NiPt2Zn [Cmmm] by r²SCAN -> ħω_p (intraband, unscreened) 6.11 eV, lowest bare plasma energy over all polarisations 5.58 eV, plasmonic figure of merit −ε′/ε″ at 633 nm 0.31, opaque-surface solar absorptance α_sol 33 %, luminous transmittance of a 10 nm thick film 21 %, width of the hyperbolic frequency range 0.00 eV
ScP2S6 [R3] by r2SCAN+rVV10 -> ħω_p (intraband, unscreened) 1.26 eV, lowest bare plasma energy over all polarisations 0.81 eV, lowest plasmon frequency 19.25 eV, opaque-surface solar absorptance α_sol 80 %, luminous transmittance of a 10 nm thick film 87 %, width of the hyperbolic frequency range 0.00 eV
thiospinel CuHf2S4 by r²SCAN -> ħω_p (intraband, unscreened) 3.37 eV, lowest plasmon frequency 1.13 eV, width of the transparent window on the high-energy side of the plasmon 0.00 eV, opaque-surface solar absorptance α_sol 66 %, luminous transmittance of a 10 nm thick film 41 %, ⟨ε_2^inter⟩ (800–2500 nm) 2.0
LaAuGaAl2 [Imm2, no. 44] by r²SCAN -> ħω_p (intraband, unscreened) 4.21 eV, lowest bare plasma energy over all polarisations 3.99 eV, lowest plasmon frequency 13.22 eV, plasmonic figure of merit −ε′/ε″ at 633 nm 0.19, opaque-surface solar absorptance α_sol 40 %, luminous transmittance of a 10 nm thick film 20 %
Ta3Zn3N [Fd-3m, no. 227] by r²SCAN -> ħω_p (intraband, unscreened) 2.17 eV, lowest plasmon frequency 18.13 eV, opaque-surface solar absorptance α_sol 46 %, luminous transmittance of a 10 nm thick film 26 %, ⟨ε_2^inter⟩ (800–2500 nm) 38
La4P3 [R-3m, no. 166] by r2SCAN+rVV10 -> ħω_p (intraband, unscreened) 1.72 eV, lowest bare plasma energy over all polarisations 1.28 eV, lowest plasmon frequency 11.09 eV, opaque-surface solar absorptance α_sol 64 %, luminous transmittance of a 10 nm thick film 51 %, width of the hyperbolic frequency range 0.00 eV
Y3Au4Al4 [Immm, no. 71] by r²SCAN -> ħω_p (intraband, unscreened) 4.18 eV, lowest bare plasma energy over all polarisations 3.30 eV, lowest plasmon frequency 14.06 eV, opaque-surface solar absorptance α_sol 43 %, luminous transmittance of a 10 nm thick film 26 %, width of the hyperbolic frequency range 0.00 eV
NiPd4Zn5 [P4/mmm, no. 123] by r²SCAN -> ħω_p (intraband, unscreened) 6.70 eV, lowest bare plasma energy over all polarisations 5.14 eV, lowest plasmon frequency 11.96 eV, plasmonic figure of merit −ε′/ε″ at 633 nm 0.51, opaque-surface solar absorptance α_sol 32 %, luminous transmittance of a 10 nm thick film 37 %
La2Ni3Sb4 [P-4m2, no. 115] by r²SCAN -> ħω_p (intraband, unscreened) 3.53 eV, lowest bare plasma energy over all polarisations 3.26 eV, lowest plasmon frequency 14.89 eV, opaque-surface solar absorptance α_sol 49 %, luminous transmittance of a 10 nm thick film 34 %, width of the hyperbolic frequency range 0.00 eV
La2RuAg [Fm-3m] by r²SCAN -> ħω_p (intraband, unscreened) 4.52 eV, lowest plasmon frequency 10.24 eV, plasmonic figure of merit −ε′/ε″ at 633 nm 0.03, opaque-surface solar absorptance α_sol 42 %, luminous transmittance of a 10 nm thick film 22 %, ⟨ε_2^inter⟩ (800–2500 nm) 29
LaRhH2 [P4/mmm] by r²SCAN -> ħω_p (intraband, unscreened) 5.59 eV, lowest bare plasma energy over all polarisations 4.05 eV, lowest plasmon frequency 12.18 eV, plasmonic figure of merit −ε′/ε″ at 633 nm 0.15, opaque-surface solar absorptance α_sol 45 %, luminous transmittance of a 10 nm thick film 42 %
Ta3SiN [Cmcm, no. 63] by r²SCAN -> ħω_p (intraband, unscreened) 3.89 eV, lowest bare plasma energy over all polarisations 2.56 eV, lowest plasmon frequency 21.71 eV, plasmonic figure of merit −ε′/ε″ at 633 nm 0.05, opaque-surface solar absorptance α_sol 39 %, luminous transmittance of a 10 nm thick film 22 %
CoPtAl2 [P4/mmm, no. 123] by r²SCAN -> ħω_p (intraband, unscreened) 6.28 eV, lowest bare plasma energy over all polarisations 5.41 eV, lowest plasmon frequency 20.29 eV, opaque-surface solar absorptance α_sol 42 %, luminous transmittance of a 10 nm thick film 40 %, width of the hyperbolic frequency range 0.00 eV
ZrTiPt6 [P63/mmc, no. 194] by r²SCAN -> ħω_p (intraband, unscreened) 1.78 eV, lowest bare plasma energy over all polarisations 1.39 eV, lowest plasmon frequency 12.43 eV, opaque-surface solar absorptance α_sol 42 %, luminous transmittance of a 10 nm thick film 10 %, width of the hyperbolic frequency range 0.00 eV
TiTaAl6 [P4/mmm] by r²SCAN -> ħω_p (intraband, unscreened) 2.93 eV, lowest bare plasma energy over all polarisations 2.62 eV, lowest plasmon frequency 17.26 eV, opaque-surface solar absorptance α_sol 48 %, luminous transmittance of a 10 nm thick film 16 %, width of the hyperbolic frequency range 0.00 eV
TiV3Zn2C2 [P3m1, no. 156] by r²SCAN -> ħω_p (intraband, unscreened) 2.54 eV, lowest bare plasma energy over all polarisations 2.04 eV, lowest plasmon frequency 14.23 eV, opaque-surface solar absorptance α_sol 45 %, luminous transmittance of a 10 nm thick film 23 %, width of the hyperbolic frequency range 0.00 eV
SrPt5 [P6/mmm, no. 191] by r²SCAN -> ħω_p (intraband, unscreened) 4.83 eV, lowest bare plasma energy over all polarisations 4.51 eV, lowest plasmon frequency 12.57 eV, plasmonic figure of merit −ε′/ε″ at 633 nm 0.39, opaque-surface solar absorptance α_sol 32 %, luminous transmittance of a 10 nm thick film 21 %
La2AuAl6Ge4 [R-3m, no. 166] by r²SCAN -> ħω_p (intraband, unscreened) 3.63 eV, lowest bare plasma energy over all polarisations 1.48 eV, lowest plasmon frequency 14.49 eV, opaque-surface solar absorptance α_sol 52 %, luminous transmittance of a 10 nm thick film 25 %, width of the hyperbolic frequency range 0.23 eV
YHfTiIr2 [I-4m2, no. 119] by r²SCAN -> ħω_p (intraband, unscreened) 3.04 eV, lowest bare plasma energy over all polarisations 2.99 eV, lowest plasmon frequency 13.92 eV, opaque-surface solar absorptance α_sol 48 %, luminous transmittance of a 10 nm thick film 34 %, width of the hyperbolic frequency range 0.00 eV
TaNi4Ir [F-43m] by r²SCAN -> ħω_p (intraband, unscreened) 3.36 eV, lowest plasmon frequency 17.74 eV, plasmonic figure of merit −ε′/ε″ at 633 nm 0.08, opaque-surface solar absorptance α_sol 37 %, luminous transmittance of a 10 nm thick film 16 %, ⟨ε_2^inter⟩ (800–2500 nm) 62
BaIrZnIn2 [P4/mmm] by r²SCAN -> ħω_p (intraband, unscreened) 2.99 eV, lowest bare plasma energy over all polarisations 2.86 eV, lowest plasmon frequency 11.67 eV, opaque-surface solar absorptance α_sol 56 %, luminous transmittance of a 10 nm thick film 25 %, width of the hyperbolic frequency range 0.00 eV
Sr3Rh3Cu8 [Immm] by r²SCAN -> ħω_p (intraband, unscreened) 2.47 eV, lowest bare plasma energy over all polarisations 2.01 eV, lowest plasmon frequency 8.15 eV, plasmonic figure of merit −ε′/ε″ at 633 nm 0.20, opaque-surface solar absorptance α_sol 43 %, luminous transmittance of a 10 nm thick film 29 %
BaPd2As2 [I4/mmm, no. 139] by r²SCAN -> ħω_p (intraband, unscreened) 4.12 eV, lowest bare plasma energy over all polarisations 2.41 eV, lowest plasmon frequency 12.78 eV, plasmonic figure of merit −ε′/ε″ at 633 nm 0.03, opaque-surface solar absorptance α_sol 47 %, luminous transmittance of a 10 nm thick film 42 %
SrRu2Sb2 [I4/mmm, no. 139] by r²SCAN -> ħω_p (intraband, unscreened) 3.41 eV, lowest bare plasma energy over all polarisations 2.99 eV, lowest plasmon frequency 11.93 eV, opaque-surface solar absorptance α_sol 53 %, luminous transmittance of a 10 nm thick film 30 %, width of the hyperbolic frequency range 0.00 eV
Cu5Au6Al [P2/m, no. 10] by r²SCAN -> ħω_p (intraband, unscreened) 7.58 eV, lowest bare plasma energy over all polarisations 7.51 eV, plasmonic figure of merit −ε′/ε″ at 633 nm 1.7, opaque-surface solar absorptance α_sol 22 %, luminous transmittance of a 10 nm thick film 42 %, width of the hyperbolic frequency range 0.00 eV
Sn2BiSb2 [R-3m, no. 166] by r2SCAN+rVV10 -> ħω_p (intraband, unscreened) 7.96 eV, lowest bare plasma energy over all polarisations 7.61 eV, lowest plasmon frequency 14.58 eV, plasmonic figure of merit −ε′/ε″ at 633 nm 3.0, opaque-surface solar absorptance α_sol 10 %, luminous transmittance of a 10 nm thick film 18 %
Sr2Pd6AlSi [C2/m, no. 12] by r²SCAN -> ħω_p (intraband, unscreened) 3.37 eV, lowest bare plasma energy over all polarisations 3.02 eV, opaque-surface solar absorptance α_sol 45 %, luminous transmittance of a 10 nm thick film 28 %, width of the hyperbolic frequency range 0.00 eV, ⟨ε_2^inter⟩ (800–2500 nm) 25
Mg4TaNb3N8 [R-3m, no. 166] by r²SCAN -> ħω_p (intraband, unscreened) 5.02 eV, lowest bare plasma energy over all polarisations 2.61 eV, lowest plasmon frequency 1.94 eV, width of the transparent window on the high-energy side of the plasmon 0.23 eV, opaque-surface solar absorptance α_sol 51 %, luminous transmittance of a 10 nm thick film 79 %
ε-Cu3Sn [Cmcm] by r²SCAN -> ħω_p (intraband, unscreened) 6.57 eV, lowest bare plasma energy over all polarisations 6.12 eV, lowest plasmon frequency 15.05 eV, opaque-surface solar absorptance α_sol 30 %, luminous transmittance of a 10 nm thick film 21 %, width of the hyperbolic frequency range 0.00 eV
LaAuSb [P3m1, no. 156] by r2SCAN+rVV10 -> ħω_p (intraband, unscreened) 3.32 eV, lowest bare plasma energy over all polarisations 3.16 eV, lowest plasmon frequency 0.83 eV, interband absorption edge 0.85 eV, width of the transparent window on the high-energy side of the plasmon 0.01 eV, opaque-surface solar absorptance α_sol 54 %
Chevrel-phase TlMo6S8 by r²SCAN -> ħω_p (intraband, unscreened) 1.41 eV, lowest plasmon frequency 21.82 eV, opaque-surface solar absorptance α_sol 63 %, luminous transmittance of a 10 nm thick film 32 %, width of the hyperbolic frequency range 0.00 eV, ⟨ε_2^inter⟩ (800–2500 nm) 7.2
Ba3Mg4Au4 [I-43m] by r²SCAN -> ħω_p (intraband, unscreened) 3.59 eV, lowest plasmon frequency 7.93 eV, plasmonic figure of merit −ε′/ε″ at 633 nm 0.79, opaque-surface solar absorptance α_sol 34 %, luminous transmittance of a 10 nm thick film 39 %, ⟨ε_2^inter⟩ (800–2500 nm) 34